Within HSE06 hybrid DFT, Ir3Ti2Zr3 in P63/mcm, no. 193 is found to have a bulk elastic modulus of 182 GPa.
C16H10AgClN2O4 in Pc, no. 7 was studied in r2SCAN+rVV10, where its CBM effective mass equals 2.80 m_0.
N_O in ZnY2O4 in C2/m, no. 12 (4i site at (0.25, 0, 0.37)) was studied in HSE06 hybrid DFT, where its trap level E_t − E_v (0/-1) equals 1.65 eV and its trap depth E_c − E_t (0/-1) equals 2.98 eV.
An isolated sheet of ordered WS1.5Te0.5 in C2/m, no. 12 (2-layer) was studied in r2SCAN+D3(BJ), where its direction-averaged hole mass m_h (harmonic mean) equals 0.732 m_0.
TlCsIBr in R3m, no. 160 was studied in r2SCAN+rVV10, where its hole effective mass in the ab plane equals 4.8 m_0 and its m_h* along c equals 1.1 m_0.
Sc3Au2In2 in Cmmm was studied in r2SCAN meta-GGA, where its n(In 5p) per atom summed over filled states equals 2.6 and its In 5p-band center vs. E_F (occupied states) equals -2.51 eV.
In experiments on undoped ZnTe (sphalerite, F-43m), the band gap is 2.2 eV. Ti_Zn in ZnTe in P6422, no. 181 (1 of 12 replaced) was studied in HSE06 hybrid DFT, where its calculated largest energy gap near the Fermi level equals 1.246 eV, its calculated energy of the lowest unoccupied state relative to the highest occupied state equals 1.246 eV, its cell spin magnetic moment equals 2 μB and its maximum atom-resolved spin moment equals 1.582 μB.
CuRhZr2 in Amm2, no. 38 was studied in r2SCAN meta-GGA, where its mean Zr Bader volume equals 14.8 Å^3, its mean Rh Bader volume equals 23.3 Å^3 and its mean Cu Bader volume equals 18.9 Å^3.